{"formula": "ZrNbN2", "sg": "P4/mmm, No. 123", "xc": "PET-OMat-S (machine-learned potential)", "unit-cell volume [Å³]": 46.28, "number of atoms in the cell": 4, "volume per atom [Å³]": 11.57}
{"formula": "NpPt3", "sg": "P6_3/mmc, No. 194", "xc": "r2SCAN", "unit cell volume (Z = 4) [Å³]": 285.0, "volume per atom [Å³]": 17.81}